Simulation summary

[r2SCAN+rVV10] NaYSn2Br8 (P2/m): Sn-site Vzz = -3.32 ×10²¹ V/m², η of the EFG at Sn = 0.91
[r2SCAN] VAu2 (Immm): V-site Vzz = 1.86 ×10²¹ V/m², η of the EFG at V = 0.70, V quadrupolar coupling magnitude = 2.34 MHz, frequency of the uppermost V NQR line = 0.476 MHz
[r2SCAN+U+rVV10] MoF5 (C2/c): Mo-site Vzz = -20.2 ×10²¹ V/m², η of the EFG at Mo = 0.67, Mo quadrupolar coupling magnitude = 10.7 MHz, frequency of the uppermost Mo NQR line = 3.00 MHz
[r2SCAN] V2Rh3In (P4/mmm): V-site Vzz = 1.03 ×10²¹ V/m², η of the EFG at V = 0.00, V quadrupolar coupling magnitude = 1.30 MHz, frequency of the uppermost V NQR line = 0.278 MHz, In-site Vzz = -5.65 ×10²¹ V/m², η of the EFG at In = 0.00
[r2SCAN] KNa2Zn2F7 (I4/mmm): K-site Vzz = 0.48 ×10²¹ V/m², η of the EFG at K = 0.00, K quadrupolar coupling magnitude = 0.704 MHz, frequency of the uppermost K NQR line = 0.352 MHz, Na-site Vzz = -1.28 ×10²¹ V/m², η of the EFG at Na = 0.00
[r2SCAN] SrLaAuSi3 (Fmmm): Sr-site Vzz = 1.13 ×10²¹ V/m², η of the EFG at Sr = 0.58, Sr quadrupolar coupling magnitude = 8.33 MHz, frequency of the uppermost Sr NQR line = 1.35 MHz, La-site Vzz = -0.83 ×10²¹ V/m²
[r2SCAN] ScHf4N5 (I4/m): Sc-site Vzz = -0.32 ×10²¹ V/m², η of the EFG at Sc = 0.00, Sc quadrupolar coupling magnitude = 1.70 MHz, frequency of the uppermost Sc NQR line = 0.364 MHz, Hf-site Vzz = 1.16 ×10²¹ V/m², η of the EFG at Hf = 0.38
[r2SCAN+rVV10] KScIn2Cl6 (R-3): Cl-site Vzz = -3.57 ×10²¹ V/m², η of the EFG at Cl = 1, Cl quadrupolar coupling magnitude = 7.05 MHz, frequency of the uppermost Cl NQR line = 4.07 MHz
[r2SCAN+rVV10] ThHTeBr (R3m): Th-site Vzz = 16.8 ×10²¹ V/m², η of the EFG at Th = 0.00, Th quadrupolar coupling magnitude = 1265 MHz, frequency of the uppermost Th NQR line = 380 MHz, H-site Vzz = -0.44 ×10²¹ V/m², η of the EFG at H = 0.00
[r2SCAN] Y3Zr2TaN6 (C2/m): Zr-site Vzz = 0.95 ×10²¹ V/m², η of the EFG at Zr = 0.13, Zr quadrupolar coupling magnitude = 4.05 MHz, frequency of the uppermost Zr NQR line = 1.21 MHz, Ta-site Vzz = -1.82 ×10²¹ V/m², η of the EFG at Ta = 1
[r2SCAN] aragonite-type AmBO3: B-site Vzz = 2.72 ×10²¹ V/m², η of the EFG at B = 0.11, B quadrupolar coupling magnitude = 2.67 MHz, frequency of the uppermost B NQR line = 1.34 MHz
[r2SCAN+rVV10] Ca2La4Sb3O2 (I4/mmm): Ca-site Vzz = -4.45 ×10²¹ V/m², η of the EFG at Ca = 0.00, Ca quadrupolar coupling magnitude = 4.39 MHz, frequency of the uppermost Ca NQR line = 0.941 MHz, La-site Vzz = -10.2 ×10²¹ V/m², η of the EFG at La = 0.59
[r2SCAN+rVV10] Ga2TeSe4 (I4/m): Se-site Vzz = -11.4 ×10²¹ V/m², η of the EFG at Se = 0.13
[r2SCAN+rVV10] Ba2Eu2BiSbO (I4mm): O-site Vzz = 2.20 ×10²¹ V/m², η of the EFG at O = 0.00, O quadrupolar coupling magnitude = 1.36 MHz, frequency of the uppermost O NQR line = 0.408 MHz
[r2SCAN] MgAu3Zn4 (Immm): Mg-site Vzz = 0.67 ×10²¹ V/m², η of the EFG at Mg = 0.39, Mg quadrupolar coupling magnitude = 3.20 MHz, frequency of the uppermost Mg NQR line = 0.934 MHz
[r2SCAN+rVV10] In2BiSe (I41/amd): In-site Vzz = 10.2 ×10²¹ V/m², η of the EFG at In = 0.81, In quadrupolar coupling magnitude = 190 MHz, frequency of the uppermost In NQR line = 29.9 MHz, Bi-site Vzz = 4.43 ×10²¹ V/m², η of the EFG at Bi = 0.00
[r2SCAN] Rb3BiCd2O6 (C2/m): Bi-site Vzz = 7.17 ×10²¹ V/m², η of the EFG at Bi = 0.03, Bi quadrupolar coupling magnitude = 73.2 MHz, frequency of the uppermost Bi NQR line = 12.2 MHz, Cd-site Vzz = 7.75 ×10²¹ V/m², η of the EFG at Cd = 0.21
[r2SCAN] Ca5MnPb3 (P63/mcm): Mn-site Vzz = -2.13 ×10²¹ V/m², η of the EFG at Mn = 0.00, Mn quadrupolar coupling magnitude = 17.0 MHz, frequency of the uppermost Mn NQR line = 5.10 MHz, Pb-site Vzz = -29.9 ×10²¹ V/m², η of the EFG at Pb = 0.42
[r2SCAN] LaRu2Ga3 (Cmcm): La-site Vzz = -11.7 ×10²¹ V/m², η of the EFG at La = 0.65, La quadrupolar coupling magnitude = 58.4 MHz, frequency of the uppermost La NQR line = 12.0 MHz, Ru-site Vzz = -8.06 ×10²¹ V/m², η of the EFG at Ru = 0.45
[r2SCAN+U] Na2CuCdF6 (P21/c): Na-site Vzz = 0.93 ×10²¹ V/m², η of the EFG at Na = 0.80, Na quadrupolar coupling magnitude = 2.35 MHz, frequency of the uppermost Na NQR line = 1.29 MHz, Cu-site Vzz = -24.9 ×10²¹ V/m², η of the EFG at Cu = 0.02
[r2SCAN] Sr2PtCmO6 (P21/c): Sr-site Vzz = -4.48 ×10²¹ V/m², η of the EFG at Sr = 0.42, Sr quadrupolar coupling magnitude = 33.1 MHz, frequency of the uppermost Sr NQR line = 5.43 MHz
[r2SCAN] Cs3GeF7 (P4/mbm): Ge-site Vzz = 0.58 ×10²¹ V/m², η of the EFG at Ge = 0.94, Ge quadrupolar coupling magnitude = 2.73 MHz, frequency of the uppermost Ge NQR line = 0.421 MHz
[r2SCAN+U] CuV6O15 (P-1): Cu-site Vzz = 2.52 ×10²¹ V/m², η of the EFG at Cu = 0.48, Cu quadrupolar coupling magnitude = 13.4 MHz, frequency of the uppermost Cu NQR line = 6.97 MHz
[r2SCAN+rVV10] K3Sc3ZrTe8 (R-3m): K-site Vzz = -1.21 ×10²¹ V/m², η of the EFG at K = 0.47, K quadrupolar coupling magnitude = 1.76 MHz, frequency of the uppermost K NQR line = 0.911 MHz, Sc-site Vzz = -0.61 ×10²¹ V/m², η of the EFG at Sc = 0.72
[r2SCAN] CrFe2Rh (Pmm2): Cr-site Vzz = 1.30 ×10²¹ V/m², η of the EFG at Cr = 0.93, Cr quadrupolar coupling magnitude = 4.72 MHz, frequency of the uppermost Cr NQR line = 2.68 MHz, Rh-site Vzz = 3.34 ×10²¹ V/m², η of the EFG at Rh = 0.80
[r2SCAN] Cs6Au5Br (C2/m): Br-site Vzz = -0.022 ×10²¹ V/m², η of the EFG at Br = 0.29, Br quadrupolar coupling magnitude = 0.165 MHz, frequency of the uppermost Br NQR line = 0.083 MHz
[r2SCAN+U] Rb2NpO2Cl4 (C2/m): Rb-site Vzz = -1.35 ×10²¹ V/m², η of the EFG at Rb = 0.76, Rb quadrupolar coupling magnitude = 4.35 MHz, frequency of the uppermost Rb NQR line = 2.37 MHz, O-site Vzz = 2.17 ×10²¹ V/m², η of the EFG at O = 0.15
[r2SCAN] KNiPaS3 (Cmcm): K-site Vzz = -0.92 ×10²¹ V/m², η of the EFG at K = 0.10, K quadrupolar coupling magnitude = 1.34 MHz, frequency of the uppermost K NQR line = 0.671 MHz, Ni-site Vzz = 1.98 ×10²¹ V/m², η of the EFG at Ni = 0.15
[r2SCAN] NiCuZn2 (P4/mmm): Ni-site Vzz = 0.61 ×10²¹ V/m², η of the EFG at Ni = 0.00, Ni quadrupolar coupling magnitude = 2.38 MHz, frequency of the uppermost Ni NQR line = 1.19 MHz, Cu-site Vzz = 3.33 ×10²¹ V/m², η of the EFG at Cu = 0.00
[r2SCAN+U] V(PO4)Cl (C2/c): Cl-site Vzz = 14.3 ×10²¹ V/m², η of the EFG at Cl = 0.98, Cl quadrupolar coupling magnitude = 28.2 MHz, frequency of the uppermost Cl NQR line = 16.2 MHz
[r2SCAN] KTiIO6 (P312): K-site Vzz = -1.92 ×10²¹ V/m², η of the EFG at K = 0.00, K quadrupolar coupling magnitude = 2.80 MHz, frequency of the uppermost K NQR line = 1.40 MHz, Ti-site Vzz = 2.13 ×10²¹ V/m², η of the EFG at Ti = 0.00
[r2SCAN] NH4Ge3O4(BO4) (P-1): N-site Vzz = 0.65 ×10²¹ V/m², η of the EFG at N = 0.47, N quadrupolar coupling magnitude = 0.322 MHz, frequency of the uppermost N NQR line = 0.279 MHz, B-site Vzz = -0.24 ×10²¹ V/m², η of the EFG at B = 0.96